| crystal | symmetry | case | functional | remark | result |
|---|---|---|---|---|---|
| gamma-calcium orthogermanate | - | interstitial O (O_i), Δμ at the growth limit of lowest defect ΔHf | r²SCAN with HSE06 band edges | - | formation energy for EF in the middle of the band gap 2.16 eV |
| Zn2SnGeN4 | Pmn21 | - | DFT-r2SCAN | - | static εr 11.1 |
| La4O4Se2S | Amm2 | - | DFT-r2SCAN | signs depend on the cell's orientation | piezoelectric matrix element e15 (stress-charge form) 1.11 C/m2; piezoelectric matrix element e24 (stress-charge form) -0.05 C/m2; piezoelectric matrix element e31 (stress-charge form) 0.20 C/m2; piezoelectric matrix element e32 (stress-charge form) -0.08 C/m2; piezoelectric matrix element e33 (stress-charge form) 0.07 C/m2 |
| C13H19ClO3 | P-1 | - | r²SCAN+rVV10 shifted to the HSE06 gap | - | n (λ = 589 nm, E at 46° to c) 1.63; n (λ = 589 nm, E at 14° to b) 1.65; n (λ = 589 nm, E at 44° to c) 1.68 |